DFT results

Formula, Symmetry, Theory, Result
BaAl2SnS6, "C2/c, monoclinic", r²SCAN+rVV10, effective mass of holes at an angle of 22° to [101] 2.4 m₀; effective mass of holes at an angle of 12° to [10−1] 3.4 m₀; hole effective mass along the b axis 3.6 m₀
YBi2ScO6, "R3, rhombohedral", DFT (r2SCAN), in-plane (ab) hole effective mass 5.6 m₀; effective mass of holes in the c direction 3.8 m₀
Sr2NiF7, "P21/c, monoclinic", r²SCAN+U, hole effective mass along a 2.8 m₀; hole effective mass along the b axis 20 m₀
C14H12O3, "P-1, triclinic", r²SCAN+rVV10, effective hole mass at 29 degrees from the direction perpendicular to the a–c plane 6.9 m₀; hole band mass in a direction inclined at 26° to [100] 19 m₀
NaTl2VBr6, R-3, r²SCAN+U+rVV10, in-plane (ab) hole effective mass 2.6 m₀; effective mass of holes in the c direction 8.4 m₀
C14H8Mn2N2O10, "P21/c, monoclinic", r²SCAN+rVV10, mh* (2° from c) 50 m₀
CaCoSi2O6, "C2/c, monoclinic", r²SCAN+U, effective mass of holes in the c direction 6.3 m₀; hole effective mass along the b axis 19 m₀
DyBi2O4I, P4/mmm, DFT (r2SCAN), in-plane (ab) hole effective mass 0.51 m₀
Rb6CaCl8, R-3, r²SCAN+rVV10, in-plane (ab) hole effective mass 11 m₀
WTeCl9, "P-1, triclinic", r²SCAN+U+rVV10, valence-band hole effective mass at an angle of 7° to the reciprocal axis a* 2.6 m₀; mh* (8° from c) 5.2 m₀; effective hole mass at 4 degrees from the direction perpendicular to the a–c plane 7.9 m₀
Sr2YFe2AlO7, "Ima2, orthorhombic", r²SCAN+U, hole effective mass along the b axis 3.4 m₀; effective mass of holes in the c direction 3.8 m₀; hole effective mass along a 10 m₀
K2Sr3Si3O10, "C2/c, monoclinic", DFT (r2SCAN), effective mass of holes at an angle of 6° to [101] 3.3 m₀; hole effective mass along the b axis 4.6 m₀; effective mass of holes at an angle of 2° to [10−1] 7.2 m₀
Ca(HSeO4)2·H2O, "P21/c, monoclinic", r²SCAN+rVV10, mh* (⊥ bc plane) 2.7 m₀; hole effective mass along the b axis 3.3 m₀
LiCaBi, "Pnma, orthorhombic", r²SCAN+rVV10, hole effective mass along a 0.11 m₀; effective mass of holes in the c direction 0.48 m₀; hole effective mass along the b axis 0.68 m₀
Cs3Ag2F9, P-3m1, DFT (r2SCAN), in-plane (ab) hole effective mass 6.3 m₀
CsPu3F9, "Amm2, orthorhombic", DFT (r2SCAN), effective mass of holes in the c direction 2.1 m₀; hole effective mass along a 3.5 m₀; hole effective mass along the b axis 4.7 m₀